First-principles data

zinc-blende palladium monohydride was studied in r2SCAN+rVV10, where its energy of formation equals -0.12 eV/atom.
Ca2SnBi4 (I4/mmm) was studied in r2SCAN+rVV10, where its states at the Fermi level equals 0.45 per eV per atom.
A Mg_{Zn}-Mg_{Zn} pair in ZnO (zinc monoxide) was studied in HSE, where its binding energy (positive if they attract) (Fermi level at the valence band's top) equals -0.01 eV, its binding energy (positive if they attract) (Fermi level at mid-gap) equals -0.01 eV, its binding energy (positive if they attract) (Fermi level at the conduction band's bottom) equals -0.01 eV and its binding energy (positive if they attract) (between neutral defects) equals -0.01 eV.
Within r2SCAN+rVV10, TiNb2Se4S2 (R3m) is found to have a mean Bader charge (Ti) of 1.80 e, a mean Bader charge (Nb) of 1.52 e, a mean Bader charge (Se) of -0.75 e and a mean Bader charge (S) of -0.92 e.
Within r2SCAN+U, Mo(S2O5)(SO4) (Cc) is found to have a field gradient Vzz (Mo) of 13.3 ×10²¹ V/m², a field gradient's asymmetry (Mo) of 0.13, a quadrupole coupling size (Mo) of 7.07 MHz and a highest NQR line (Mo) of 2.11 MHz.
Within r2SCAN shifted to the HSE06 gap, Cu2ZrTeSe2 (C2/m) is found to have a refractive index at 589 nm (along b) of 3.45, a refractive index at 589 nm (at 40° from c) of 3.72 and a refractive index at 589 nm (at 31° from a) of 4.00.
Within r²SCAN, TaNb2C3 (001) (C2/m) (terminated by half a plane of Nb over 3 C) is found to have a tensile surface stress averaged over directions of 0.2 N/m.
Y6NS5 (C2/m) was studied in r²SCAN, where its field gradient Vzz (N) equals 0.25 ×10²¹ V/m², its field gradient's asymmetry (N) equals 0.37, its quadrupole coupling size (N) equals 0.125 MHz and its highest NQR line (N) equals 0.105 MHz.
MgPd14Ga (P4/mmm) was studied in r²SCAN, where its field gradient Vzz (Mg) equals -0.17 ×10²¹ V/m², its field gradient's asymmetry (Mg) equals 0.00, its quadrupole coupling size (Mg) equals 0.802 MHz, its highest NQR line (Mg) equals 0.240 MHz, its field gradient Vzz (Ga) equals -1.01 ×10²¹ V/m² and its field gradient's asymmetry (Ga) equals 0.00.
The C_{O} defect in Na2Te2O5 (sodium ditellurite) (C2/c) (8f lattice site located at 0.15, 0.5, 0.25) was studied in r2SCAN with HSE06 band edges (remark: further charges may be stable), where its transition level above valence band (+4/+3) equals 0.07 eV, its transition level below conduction band (+4/+3) equals 4.02 eV, its transition level above valence band (+3/+2) equals 0.39 eV, its transition level below conduction band (+3/+2) equals 3.70 eV, its transition level above valence band (+2/0) equals 2.63 eV and its transition level below conduction band (+2/0) equals 1.46 eV.
Bi3O2F5 (Pnma) was studied in r²SCAN, where its electron mass (along b) equals 0.63 m_e, its electron mass (along a) equals 0.81 m_e and its electron mass (along c) equals 0.96 m_e.
MgNiGa4 (Cmcm) was studied in r²SCAN, where its width of hyperbolic range equals 0.00 eV and its mean interband ε2 from 800 to 2500 nm equals 55.